First-principles data

According to PET-OMat-S (machine-learned potential), NbPdTiZr (#35) has a unit cell volume of 144.6 Å³, a number of formula units Z of 2 and a volume per atom of 18.08 Å³.

According to PBE+D3(BJ), AsAuBiCl (#160) has a unit cell volume (hexagonal axes) of 349.3 Å³ and a number of atoms in the cell of 12.

According to r2SCAN, Co3Fe2Ga (#12) has a unit cell volume (12 atoms) of 139.2 Å³ and a volume per atom of 11.60 Å³.

According to PBE0, BeAl2O4 (P63mc) has a unit cell volume (28 atoms) of 226.2 Å³.

At the PET-OMat-S (machine-learned potential) level, Cs6CuAgO2 (P-6m2) shows a unit cell volume (10 atoms) of 426.8 Å³.

According to r2SCAN, CuGaMgPd (#216) has a unit cell volume (Z = 4) of 230.4 Å³.

According to r²SCAN+rVV10, Rb2SiAs2 (Ibam) has a unit cell volume of 634.8 Å³ and a number of formula units Z of 4.

At the PBEsol level, cubic cesium germanium iodide (#221) shows a unit cell volume (Z = 1) of 202.3 Å³.

At the r2SCAN level, AlRhTaTi (#99) shows a unit cell volume (Z = 1) of 63.09 Å³.

At the r2SCAN level, Ge3Ni (#164) shows a unit cell volume of 1454 Å³ and a number of formula units Z of 20.

At the r2SCAN level, ReNi2 (Cmcm) shows a unit cell volume of 141.1 Å³ and a number of atoms in the cell of 12.

According to PBEsol, Ti2Nb4C3 (P-3m1) has a unit cell volume (9 atoms) of 120.8 Å³.